Zr5Al2Te2 in Cmce; DFT-r2SCAN; cell volume: 789.5 Å³; number of formula units Z: 4; volume per atom: 21.93 Å³
Ca₃Ga₂O₅Cl₂ in I4/mmm, #139; PBE+D3(BJ); cell volume (24 atoms): 339.4 Å³
PbZrO₃ (lead(II) zirconate) in Amm2, #38; DFT-PBEsol; cell volume (Z = 2): 144.8 Å³
CuGa2O3(OH) in Pmn21; r2SCAN+D4; cell volume (16 atoms): 155.4 Å³
silver manganese titanium sulfide AgMnTiS₄ in Imma, #74; MACE-MPA-0 (machine-learned potential); cell volume (Z = 4): 554.7 Å³
Co-Be-Al compound CoBe₃Al₂ in P4₃32, #212; DFT-r2SCAN; cell volume: 247.9 Å³; number of formula units Z: 4
praseodymium osmium boride PrOs₄B₄ in P4₂/nmc, #137; DFT-PBE; cell volume (18 atoms): 221.9 Å³
CsCl-type MgPd in Pm-3m; MACE-MPA-0 (machine-learned potential); cell volume (2 atoms): 32.14 Å³
KTaO3 in Pm-3m; MACE-MPA-0+D3(BJ) (machine-learned potential); cell volume: 64.41 Å³; number of atoms in the cell: 5
Zr-Co compound Zr₂Co₃ in Cmce, #64; DFT-r2SCAN; cell volume (20 atoms): 306.6 Å³
potassium gold selenide KAuSe in Cmcm, #63; DFT-HSE06; cell volume: 378.9 Å³; number of formula units Z: 4; volume per atom: 31.58 Å³
TaW₂SnSe₃S₅ in P3m1, #156; PBE+D3(BJ); cell volume (12 atoms): 237.4 Å³
SrAl₂Te₂Se₂ in Pnc2, #30; DFT-PBEsol; cell volume (Z = 2): 405.7 Å³; volume per atom: 28.98 Å³
As4SeS3Br4 in Cm; rVV10; cell volume: 630.4 Å³; number of formula units Z: 2; volume per atom: 26.27 Å³
Sr2ThLi2S5 in C2/m; r2SCAN+D4; cell volume: 461.0 Å³; number of formula units Z: 2; volume per atom: 23.05 Å³
Al4P3Sb in R3m; DFT-PBE; cell volume (hexagonal axes): 556.5 Å³; number of formula units Z: 3; volume per atom: 23.19 Å³